[BEEF-vdW] TaReO6 (P21, No. 4): volume of the unit cell (Z = 2) = 228.2 Å³
[r2SCAN+rVV10] Sr2OBrCl (C2/m, No. 12): unit cell volume = 531.0 Å³, number of atoms in the cell = 20
[DFT-LDA] ScInN2 (R-3m, No. 166): cell volume (hexagonal axes) = 139.5 Å³, number of formula units Z = 3, volume per atom = 11.62 Å³
[PET-OMAD-S (machine-learned potential)] Tl3InP2Sb2 (C2, No. 5): cell volume = 498.2 Å³, number of formula units Z = 2, volume per atom = 31.14 Å³
[GGA-PBEsol] Ba2AlBiO6 (Fm-3m, No. 225): unit cell volume = 532.8 Å³, number of atoms in the cell = 40, volume per atom = 13.32 Å³
[optB88-vdW] LaAgIn5 (P4/mmm): volume of the unit cell (Z = 1) = 189.2 Å³
[GGA-PBE] Ba2Pd4PAs3 (P4mm, No. 99): unit cell volume = 223.9 Å³, number of formula units Z = 1
[GGA-PBEsol] Zr3NbC4 (Pm-3m, No. 221): conventional cell volume (8 atoms) = 98.03 Å³, volume per atom = 12.25 Å³
[vdW-DF3-opt2] Ga (R-3m): unit-cell volume (hexagonal axes, 36 atoms) = 797.8 Å³
[r²SCAN] Tl2MnF6 (P-3m1, No. 164): cell volume V = 140.4 Å³, number of formula units Z = 1, volume per atom = 15.60 Å³
[r2SCAN+D3(BJ)-ATM] TaIrCu (Cmcm, No. 63): unit cell volume (Z = 4) = 180.6 Å³
[r²SCAN] Sc4ZrCu5 (P4/mmm): volume of the conventional unit cell (10 atoms) = 170.3 Å³
[r²SCAN] InGa3As3Sb (P3m1, No. 156): conventional cell volume = 205.8 Å³, number of formula units Z = 1
[r2SCAN+U] FePt2SbO8 (Immm, No. 71): unit-cell volume (24 atoms) = 264.2 Å³
[r²SCAN] Ba2MoO5 (P1, No. 1): unit cell volume = 622.1 Å³, number of atoms in the cell = 32, volume per atom = 19.44 Å³
[r²SCAN] Na2CoCuAl4Si2 (I4/mmm, No. 139): conventional cell volume = 336.4 Å³, number of formula units Z = 2
[r²SCAN] Sc4TaNb3O16 (Pmm2, No. 25): unit cell volume = 285.1 Å³, number of formula units Z = 1
[r²SCAN] Lu2Sc6MgIr9 (R-3, No. 148): volume of the unit cell (hexagonal axes) = 906.7 Å³, number of formula units Z = 3, volume per atom = 16.79 Å³
[rVV10] MoSSe (R3m, No. 160): cell volume (hexagonal axes) = 357.3 Å³, number of atoms in the cell = 18, volume per atom = 19.85 Å³
[r²SCAN] Ti2IrCu5 (C222): unit cell volume = 207.8 Å³, number of formula units Z = 2, volume per atom = 12.99 Å³
[r²SCAN] WCo7 (Fm-3m, No. 225): unit cell volume (32 atoms) = 356.4 Å³, volume per atom = 11.14 Å³
[r2SCAN+rVV10] K3BP2 (R-3m, No. 166): unit cell volume (hexagonal axes, 18 atoms) = 505.3 Å³
[r²SCAN] Cs2ThI3Cl3 (P1): volume of the unit cell = 393.1 Å³, number of formula units Z = 1
[r2SCAN+rVV10] Cs2LiScBr6 (P63mc, No. 186): unit cell volume = 628.6 Å³, number of formula units Z = 2
[GGA-PBEsol] KHg2 (Imma, No. 74): unit cell volume (12 atoms) = 360.5 Å³, volume per atom = 30.04 Å³
[GGA-PBEsol] V5Te4 (I4/m): unit cell volume = 353.6 Å³, number of atoms in the cell = 18, volume per atom = 19.64 Å³
[DFT-LDA] BaSb2 (P6/mmm, No. 191): cell volume V (Z = 1) = 101.9 Å³
[r²SCAN] ScZrN2 (R-3m): unit cell volume (hexagonal axes) = 140.5 Å³, number of atoms in the cell = 12
[GFN1-xTB (tight binding)] MoWS2Se2 (Cm, No. 8) (remark: doubtful: it relaxed to a cell whose proportions differ from the given one's by over 8%): cell volume = 216.7 Å³, number of formula units Z = 2
[MACE-MPA-0 (machine-learned potential)] CaHfO3 (R-3): volume of the conventional unit cell (hexagonal axes, 30 atoms) = 413.4 Å³
[GGA-PBEsol] Y2Ag2Al3 (C2/m, No. 12): unit-cell volume (Z = 2) = 280.0 Å³, volume per atom = 20.00 Å³
[GGA-PBEsol] Ni2Ag3Cu2 (C2/m): volume of the unit cell = 186.8 Å³, number of atoms in the cell = 14